K1 Na2 O4 V1 (I-42m) / r2SCAN meta-GGA / cell volume (Z = 2) 238.7 Å³
B1 C1 Ta4 (I422) / DFT (PBE) / unit-cell volume (12 atoms) 160.6 Å³